{"formula": "4H-silicon carbide", "case": "N_C–H_i pair", "xc": "r2SCAN", "(+2/0) CTL above the VBM [eV]": 0.76}
{"formula": "trigonal Ag1 F6 Ga1 Mg1", "sg": "#163", "case": "V_F defect", "xc": "r2SCAN with HSE06 band edges", "(+1/-1) CTL above the VBM [eV]": 2.84, "(+1/-1) CTL below the CBM [eV]": 1.72}
{"formula": "monoclinic zirconia", "case": "C_O–C_O pair", "xc": "HSE06", "remark": "C_O–C_O(+6) may not be converged; a level of C_O–C_O may be missing", "(+6/+4) CTL above the VBM [eV]": 1.72, "(+6/+4) CTL below the CBM [eV]": 3.48}
{"formula": "silicon (Si)", "case": "Sb_Si–Cl_i pair", "xc": "r2SCAN", "remark": "Sb_Si–Cl_i(+2) is lower with its parts further apart", "(+2/0) CTL above the VBM [eV]": 0.39}
{"formula": "orthorhombic Ba3 O7 Sr4", "sg": "#71", "case": "V_Sr defect, Wyckoff site 4i, x = 0, y = 0, z = 0.43", "xc": "r2SCAN with HSE06 band edges", "remark": "further charges may be stable", "(-1/-2) CTL above the VBM [eV]": 0.67, "(-1/-2) CTL below the CBM [eV]": 3.19}
{"formula": "β-aluminum fluoride", "case": "Ho_Al defect, Wyckoff position 8d at (0.25, 0.25, 0)", "xc": "r2SCAN with HSE06 band edges", "remark": "4f levels left out", "(+1/0) CTL above the VBM [eV]": 2.07, "(+1/0) CTL below the CBM [eV]": 8.18, "(0/-2) CTL above the VBM [eV]": 10.25}
{"formula": "InGaZnO4", "sg": "P2/m", "case": "Al on Zn's site next to N on O's site, an ordered alloy", "xc": "r2SCAN", "(+1/0) CTL above the VBM [eV]": 0.50}
{"formula": "1T-zirconium diselenide", "sg": "#164", "case": "F_Se defect", "xc": "HSE06", "remark": "further charges may be stable", "(+1/0) CTL above the VBM [eV]": 0.96, "(+1/0) CTL below the CBM [eV]": 0.00}